Calculated properties

compound  space group  case  functional  remark  result
Sr₂HfO₄  No. 138  -  r2SCAN0  -  calculated direct band gap 6.66 eV; density 6.59 g cm⁻³; formation energy with respect to competing phases 13 meV per atom
CaMg₃Rh₄N₄  No. 121  -  r2SCAN  -  calculated energy band gap 0.00 eV
Hf3Co2Cu2Bi4  P-4m2  -  r2SCAN  -  total magnetic moment per atom 0.00 μB/atom
Th₃Pt₄  No. 148  -  r2SCAN  -  optical absorption per unit volume of a small spherical particle in water between 400 and 700 nm 15 μm²/μm³; optical absorption per unit volume of a small spherical particle in water between 700 and 1350 nm 5.5 μm²/μm³
Mn3BrCl7  P3m1  -  r2SCAN+U+rVV10  -  E_exf 10.9 meV/Å^2; exfoliation energy per atom 44 meV per atom; exfoliation energy relative to a lower-energy bulk stacking 12.4 meV/Å^2; density of states D(EF) of the free-standing layer 0.62 per eV per atom
tungsten(IV) telluride (WTe₂)  No. 160  -  r2SCAN+rVV10  -  C11 138 GPa; C12 27.4 GPa; C13 13.1 GPa; C33 39.1 GPa; C44 15.0 GPa; C14 3.3 GPa
Zn3Mn9O16  P-4m2  at 300 K  r2SCAN+U  -  third-order anharmonic force in classically sampled thermal configurations as a percent of the harmonic force 16; 4ph percentage of the scattering rate of heat-carrying modes 6; wave-like tunneling share of κL in percent 4
YScPd4Ga2  P-6m2  -  r2SCAN  -  number of electrons in occupied 4d states per Y atom 1.9; centroid of the occupied Y 4d PDOS (EF = 0) -2.57 eV; number of electrons in occupied 3d states per Sc atom 1.6; centroid of the occupied Sc 3d PDOS (EF = 0) -2.30 eV; number of electrons in occupied 4d states per Pd atom 9.3; centroid of the occupied Pd 4d PDOS (EF = 0) -3.48 eV
IrSb₂  No. 14  mobile holes (h⁺)  HSE06 with spin–orbit coupling  -  Seebeck coefficient (1e+18 cm⁻³ doping, 300 K) 503 μV K⁻¹; Seebeck coefficient (1e+19 cm⁻³ doping, 300 K) 308 μV K⁻¹; Seebeck coefficient (1e+20 cm⁻³ doping, 300 K) 130 μV K⁻¹; Seebeck coefficient (1e+21 cm⁻³ doping, 300 K) 43 μV K⁻¹
Li₃₂Ta₃₁VO₆₄  No. 187  -  r2SCAN  -  density 9.49 g cm⁻³; formation energy with respect to competing phases 0 meV per atom; cohesive energy 6.36 eV per atom
ZnMo₂O₄  No. 227  -  r2SCAN+U shifted to the HSE06 gap  -  long-wavelength index of refraction 2.25; high-frequency dielectric constant ε∞ 5.05; RI at 589 nm 2.34; photon energy at which the direct absorption coefficient reaches 1 μm⁻¹ 3.09 eV; calculated onset–gap separation (E_onset − E_gap) 0.65 eV; photon energy at which the direct absorption coefficient reaches 10 μm⁻¹ 3.76 eV
Mg₄As₃P₅  No. 1  -  r2SCAN  -  polycrystalline shear wave velocity 2.911 km s⁻¹; θD^el 334.4 K
BaSr₂RhIn  No. 123  -  r2SCAN  -  reflectance dip wavelength 440 nm; reflectivity at the bottom of the spectral dip 35 %
GeSi₃C₃Sn  No. 156  -  r2SCAN  -  unit-cell edge length a 3.380 Å; unit cell dimension c 22.77 Å; density 4.595 g cm⁻³; mean nearest-neighbour (NN) spacing 1.992 Å; minimum first-shell distance around Sn 2.117 Å; distance from Sn to its farthest first-shell neighbor 2.220 Å
KSrRhF₆  No. 149  -  PET-MAD-S 1.6 (machine-learned potential)  without LO-TO splitting  top zone-centre optical mode 517 cm^-1
MgMoN₂  No. 194  +0.8% isotropic strain within the (112̄0) plane  r2SCAN  -  calculated direct band gap 1.732 eV